Computed values

* SSe$_{7}$Sn$_{3}$V (space group Pm), sheet, 2 monolayers: rVV10 DOS near E$_{F}$ (about ±0.2 eV) 0.263 states/eV per atom, spin polarization near E$_{F}$ 40.18 %, largest single-site spin moment (m$_{max}$) 0.756 μB
* Mg$_{6}$SrZn$_{2}$ (space group P4/mmm): r2SCAN meta-GGA G-modulus 16.6 GPa, Young's modulus (Y) 43.8 GPa, Poisson ratio 0.32, mass density 2.87 g/cm^3, bulk modulus (K) 39.8 GPa, Ranganathan–Ostoja-Starzewski anisotropy index 7.1
* Au$_{2}$MoNi (space group P4mm), Cu dopant on an Au site (CuAu) (next to 8 Au and 4 Mo), on 1 of 16 sublattice sites: DFT (PBEsol) (remark: doubtful: the cells may differ in a second way, such as a distortion that only some of them made, so their differences needn't come from the stated change) DOS near E$_{F}$ (about ±0.4 eV) 0.665 states/eV per atom
* Fe$_{2}$K$_{3}$O$_{12}$P$_{3}$ (space group C2/c): r2SCAN+U closest P–O contact distance 1.51 angstrom, closest Fe–O contact distance 1.90 angstrom, closest K–O contact distance 2.66 angstrom
* S$_{2}$Te$_{2}$Y$_{3}$ (space group C2/m): Eliashberg theory (on r2SCAN's linear response, with PBEsol's spin-orbit correction) r2SCAN electronic specific heat coefficient γ, including any spin-orbit correction 5.10 mJ/(mol K²), anisotropic Eliashberg Tc with the r2SCAN functional (incl. SOC correction, if any) 0.0 K, dimensionless e-ph coupling constant 0.25, superconducting critical temperature T$_{c}$ from the isotropic Eliashberg equations 0.0 K, product λ⟨ω²⟩ of EPC constant and mean square phonon frequency in r2SCAN, with any SOC correction 92 meV², logarithmic moment ω$_{log}$ of the Eliashberg spectral function at the r2SCAN level, after any spin-orbit correction 15.2 meV
* CaGeZn (space group P6$_{3}$/mmc): r2SCAN meta-GGA EFG V$_{zz}$ (Zn) 9.64 ×10²¹ V/m², EFG asymmetry parameter η at the Zn site 0.00, Zn quadrupolar coupling constant C$_{Q}$ (absolute value) 28.4 MHz, position of the highest-frequency peak in the zinc NQR spectrum 8.53 MHz
* Mg$_{5}$Sc$_{3}$ (space group Cmmm), neutral Sc vacancy defect (VSc) (14-fold site), in the magnesium-rich limit, using a cell of 32 atoms: DFT (PBEsol) defect formation enthalpy ΔH$_{f}$ 1.09 eV
* Pnma Ca3SiO(110) on R-3m KHoS2(0001): r2SCAN+rVV10 ideal work of separation (W$_{sep}$) 0.769 J/m^2, minimum distance across the interface d$_{min}$ 2.44 angstrom, interfacial dipole 3.37 eV
* ZnSiO3 (space group R3m), (11-20) surface, 9.4 Å film: optPBE-vdW CBM depth below vacuum 4.27 eV
* MgAg3Zn2 (space group P4/mmm): r2SCAN meta-GGA incompressibility 91 GPa
* Au$_{3}$PdSc$_{4}$ (space group Pmmm): r2SCAN meta-GGA electronic density of states N(E$_{F}$) with SO coupling 0.62 per eV per atom
* AsCuTe (space group Pbcn): TM (remark: doubtful: it includes the strain energy of another functional's geometry) formation energy per atom 0.07 eV/atom
* Al$_{3}$FeY$_{2}$ (space group P6$_{3}$/mmc): r2SCAN meta-GGA Y 4d projected DOS at the Fermi level (states/eV per Y atom) 0.81, Fe 3d projected DOS at the Fermi level (states/eV per Fe atom) 1.07, Al 3p projected DOS at the Fermi level (states/eV per Al atom) 0.23
* Mo$_{14}$NbTa (space group Cmmm): r2SCAN meta-GGA CIE 1976 lightness 82, a* value 0.00, colour coordinate b* 0.00, chroma in the CIE L*a*b* colour space 0.00
* AgSn$_{2}$Sr$_{2}$ (space group C2/m): r2SCAN meta-GGA mean interband ε″ (800–2500 nm) 10
* AlS$_{2}$SeTeTlZn (space group P1): PET-OMat-S (machine-learned potential) incompressibility 31 GPa
* Li2CdCoF6 (space group R3): HSE06 hybrid DFT maximum magnitude of the atomic-sphere moment μ(Co) 2.65 μB
* Cu$_{3}$Ga$_{3}$Se$_{2}$Te$_{4}$(510) slab (space group C2): r2SCAN+rVV10 surface formation energy 0.55 J/m^2
* As$_{4}$Cu$_{6}$S$_{9}$ (space group P1), F dopant on a S site (FS), site at 0.25 0.49 1.01, multiplicity 1, Wyckoff letter a: HSE06 hybrid DFT (remark: further charges may be stable) E(0/-) - E$_{VBM}$ 0.37 eV, E$_{CBM}$ - E(0/-) 0.74 eV
* BrCsGeO$_{6}$ (space group P312): DFT (PBEsol) G$_{VRH}$ 28.41 GPa, E$_{VRH}$ 73.70 GPa, c$_{11}$ 163.8 GPa, c$_{12}$ 70.68 GPa, c$_{13}$ 18.37 GPa, c$_{33}$ 71.12 GPa
* amorphous Sn$_{0.6}$Ga$_{0.21}$Al$_{0.19}$O$_{1.8}$: r2SCAN+rVV10 (remark: a learned potential made the glass) ρ 5.89 g/cm^3
* amorphous Si$_{0.87}$Y$_{0.08}$B$_{0.05}$O$_{x}$: r2SCAN meta-GGA (remark: a learned potential made the glass) ε$_{s}$ 4.881
* Sc3Ni3Zn (space group Cmcm): r2SCAN meta-GGA single-crystal elastic constant C11 168 GPa, single-crystal elastic constant C12 86.1 GPa, single-crystal elastic constant C13 94.7 GPa, single-crystal elastic constant C22 153 GPa, single-crystal elastic constant C23 93.3 GPa, single-crystal elastic constant C33 139 GPa
* Y2Ga2Sn (space group Cmmm): r2SCAN meta-GGA EFG V$_{zz}$ (Y) -1.30 ×10²¹ V/m², EFG asymmetry parameter η at the Y site 0.44, EFG V$_{zz}$ (Ga) 5.18 ×10²¹ V/m², EFG asymmetry parameter η at the Ga site 0.54, Ga quadrupolar coupling constant C$_{Q}$ (absolute value) 21.4 MHz, position of the highest-frequency peak in the gallium NQR spectrum 11.2 MHz